Calculations on YZnPS (space group R-3m) with rev-vdW-DF2 (remark: without LO-TO splitting) yield an ω$_{max}$(Γ) of 296 cm-1.
With hybrid DFT (HSE06), we obtain for infinite-layer CaFeO$_{2}$ (space group P4/mmm, no. 123) (in the CaCuO$_{2}$ lattice) (remark: without LO-TO splitting) an ω$_{max}$(Γ) of 670 cm-1.
With DFT (PBEsol), we obtain for Zr$_{2}$GaN (space group R$\bar{3}$m, no. 166) (remark: without LO-TO splitting) an ω$_{max}$(Γ) of 526 cm-1.
With DFT (PBEsol), we obtain for CuMoO$_{4}$-III (-4.5% (010) biaxial strain, out-of-plane dimension fixed) (remark: not the ground state; doubtful; without LO-TO splitting) an ω$_{max}$(Γ) of 878 cm-1.
With DFT (r2SCAN), we obtain for LaBiO4 (space group C2/c) (remark: without LO-TO splitting) an ω$_{max}$(Γ) of 625 cm-1.
Calculations on orthorhombic PbCl$_{2}$ with r2SCAN+rVV10 (remark: without LO-TO splitting) yield an ω$_{max}$(Γ) of 226 cm-1.
Calculations on InAl$_{3}$SbAs$_{3}$ (space group P3m1, no. 156) (ε$_{biax}$ = +3% in the (10$\bar{1}$0) plane) with DFT (PBEsol) (remark: without LO-TO splitting) yield an ω$_{max}$(Γ) of 342 cm-1.
With MACE-MPA-0 (machine-learned potential), we obtain for AuBO$_{2}$ (space group C2/m, no. 12) (in the AgBO$_{2}$ lattice) (remark: without LO-TO splitting) an ω$_{max}$(Γ) of 1071 cm-1.
Calculations on WSi (space group P4/nmm) (+1% uniaxial strain along [100]) with DFT (r2SCAN) (remark: without LO-TO splitting) yield an ω$_{max}$(Γ) of 388 cm-1.
With DFT (PBEsol), we obtain for Ba$_{2}$BiSbO$_{6}$ (space group C2/m, no. 12) (+3% uniaxial deformation along [100]) (remark: without LO-TO splitting) an ω$_{max}$(Γ) of 648 cm-1.
Calculations on Rb2N3I (space group P4/mbm) with DFT (r2SCAN) (remark: without LO-TO splitting) yield an ω$_{max}$(Γ) of 2184 cm-1.
With DFT (PBEsol), we obtain for Cd$_{3}$Zn$_{2}$Se$_{2}$Te$_{3}$ (space group R3m, no. 160) (ε$_{biax}$ = +1.5% in the (0001) plane) (remark: without LO-TO splitting) an ω$_{max}$(Γ) of 215 cm-1.